| Crystal | Space group | Functional | Result |
|---|---|---|---|
| La3ThW6O24 | P1 | HSEsol | cell volume V 992.1 Å³; number of atoms in the cell 68; volume per atom 14.59 Å³ |
| RbNaBe2F6 | Immm | r2SCAN | cell volume V 576.4 Å³; number of formula units Z 4 |
| YZnAsO | P4/nmm | r2SCAN | cell volume V (8 atoms) 137.9 Å³ |
| B14Se5 | P21/m | r2SCAN+rVV10 | cell volume V 489.4 Å³; number of formula units Z 2; volume per atom 12.88 Å³ |
| Nb3AlCN3 | Pmm2 | MACE-MPA-0 (machine-learned potential) | cell volume V (Z = 1) 85.59 Å³ |
| CaZn4 | I4/mmm | MS1 | cell volume V (Z = 2) 185.1 Å³ |
| Ni3Ir | Pm-3m | SevenNet-l3i5 (machine-learned potential) | cell volume V (4 atoms) 46.59 Å³ |
| LaIrSi3 | I4mm | PBEsol | cell volume V (Z = 2) 177.8 Å³ |